| formula | symmetry | method | cell volume [Å³] | number of atoms in the cell |
|---|---|---|---|---|
| Al4 As5 Bi1 In2 | No. 156 | SOGGA | 309.3 | 12 |